Computed values

crystal, space group, functional, result
Pb3SnO4, P4mm, LDA, cell volume V (Z = 1) 150.5 Å³
GeSi2N4, Pm, GFN1-xTB (tight binding), cell volume V 165.1 Å³; number of formula units Z 2
ScPt2Zn2, P4/mmm, r2SCAN, cell volume V (5 atoms) 84.03 Å³; volume per atom 16.81 Å³
KTlI2, R-3m, HSE06, cell volume V (hexagonal axes) 545.5 Å³; number of atoms in the cell 12; volume per atom 45.46 Å³
Au6Si, P4/mmm, PBEsol, cell volume V 120.3 Å³; number of formula units Z 1
BeCdSe2, P-4m2, r2SCAN, cell volume V 89.90 Å³; number of atoms in the cell 4; volume per atom 22.47 Å³
Nb3Fe5Co3Al, P3m1, r2SCAN, cell volume V (12 atoms) 157.1 Å³
Rb2Ag2HfTe4, C222, PET-OMat-S (machine-learned potential), cell volume V (18 atoms) 657.3 Å³